Task: estimate the r2SCAN result for Y3Ni2Rh2Si4 [Immm].
Answer: conventional cell volume 378.4 Å³ and number of formula units Z 2

Task: estimate the r2SCAN result for Mn3Co4Ga [I4/mmm].
Answer: volume of the unit cell 182.9 Å³, number of formula units Z 2 and volume per atom 11.43 Å³

Task: estimate the r2SCAN+U result for Tl2HgUBr8 [P2/m].
Answer: cell volume (12 atoms) 469.3 Å³

Task: estimate the r2SCAN result for Ca2Fe2(CO3)5 [P1].
Answer: volume of the unit cell (Z = 1) 268.3 Å³

Task: estimate the LDA result for gallium antimonide-I.
Answer: unit cell volume 221.0 Å³ and number of atoms in the cell 8

Task: estimate the r2SCAN+rVV10 result for Na19Sm13Bi8O40 [P1].
Answer: cell volume 1188 Å³, number of atoms in the cell 80 and volume per atom 14.85 Å³

Task: estimate the PET-OMat-S (machine-learned potential) result for ordered Ge1.5Si1.5N4 [R3].
Answer: unit cell volume (hexagonal axes) 448.4 Å³ and number of atoms in the cell 42

Q: What does MACE-MPA-0+D3(BJ) (machine-learned potential) give for LuTaO4 [P-421m]?
A: The unit cell volume is 152.9 Å³ and the number of atoms in the cell is 12.

Q: What does r2SCAN+rVV10 give for Tm4OsTe3 [I4/mmm]?
A: The cell volume V is 443.0 Å³ and the number of formula units Z is 2.

Task: estimate the HSE06 result for Gd2Rh3Al [R-3m].
Answer: unit cell volume (hexagonal axes, 18 atoms) 323.1 Å³

Task: estimate the PET-OMAD-S (machine-learned potential) result for Y2SSe2 [Immm].
Answer: unit cell volume 267.2 Å³, number of formula units Z 2 and volume per atom 26.72 Å³

Task: estimate the r2SCAN result for K3LiCa4(BO3)4 [R3].
Answer: cell volume (hexagonal axes, 72 atoms) 1040 Å³

Task: estimate the r2SCAN+rVV10 result for Sn5S6 [C2/m].
Answer: unit cell volume (Z = 2) 534.6 Å³ and volume per atom 24.30 Å³

Task: estimate the PET-OMat-S (machine-learned potential) result for Ga2InNAs2 [Cm].
Answer: unit cell volume 247.5 Å³ and number of atoms in the cell 12

Q: What does PBEsol give for KLiTa2O6 [R3]?
A: The conventional cell volume (hexagonal axes) is 369.5 Å³ and the number of formula units Z is 3.

Q: What does r2SCAN give for V2Zn3 [I4/mmm]?
A: The volume of the conventional unit cell is 138.4 Å³ and the number of formula units Z is 2.

Q: What does AM05 give for iron telluride [Fm-3m] (remark: not the ground state)?
A: The cell volume is 150.3 Å³ and the number of formula units Z is 4.

Q: What does r2SCAN give for Be13C5N2 [R3m]?
A: The volume of the unit cell (hexagonal axes) is 408.0 Å³, the number of atoms in the cell is 60 and the volume per atom is 6.800 Å³.

Task: estimate the PET-OMAD-S+D3(BJ) (machine-learned potential) result for NaNbSe2 [P6_3/mmc].
Answer: volume of the unit cell 151.8 Å³, number of atoms in the cell 8 and volume per atom 18.97 Å³

Q: What does PET-OMat-S (machine-learned potential) give for TaPtZn2 [P4mm]?
A: The unit cell volume is 61.76 Å³ and the number of atoms in the cell is 4.

Q: What does LDA give for CuBC [P-6m2]?
A: The unit cell volume (3 atoms) is 23.90 Å³.

Task: estimate the r2SCAN result for delafossite copper aluminum oxide [R-3m].
Answer: volume of the unit cell (hexagonal axes) 118.8 Å³ and number of formula units Z 3

Q: What does HSE06 give for TaZrCGe [P-6m2]?
A: The unit cell volume is 120.6 Å³, the number of formula units Z is 2 and the volume per atom is 15.08 Å³.

Q: What does r2SCAN give for D022-TiGa3 [I4/mmm]?
A: The unit cell volume (8 atoms) is 123.7 Å³.

Q: What does PET-OMAD-S (machine-learned potential) give for MgAlSi [P4/nmm]?
A: The volume of the unit cell (6 atoms) is 106.6 Å³.

Q: What does PBEsol give for Cu3Ni [Pmm2]?
A: The conventional cell volume is 44.17 Å³ and the number of atoms in the cell is 4.

Task: estimate the r2SCAN result for TaNi2Al5 [I4/mmm].
Answer: unit cell volume (Z = 2) 219.7 Å³ and volume per atom 13.73 Å³

Task: estimate the r2SCAN result for Pd3B2 [C2/m].
Answer: volume of the unit cell 223.8 Å³ and number of atoms in the cell 20

Q: What does GFN1-xTB (tight binding) give for ordered Ga0.25Al0.75P [Cm]?
A: The unit-cell volume (16 atoms) is 346.5 Å³.

Task: estimate the r2SCAN+D3(BJ)-ATM result for RbLiZrF6 [P312].
Answer: cell volume V (9 atoms) 152.4 Å³

Task: estimate the PET-OMat-S (machine-learned potential) result for LaNi2In [Pmma].
Answer: volume of the unit cell 155.9 Å³, number of formula units Z 2 and volume per atom 19.49 Å³

Q: What does PBEsol give for LaCrOSe2 [C2/m]?
A: The unit-cell volume (20 atoms) is 367.4 Å³.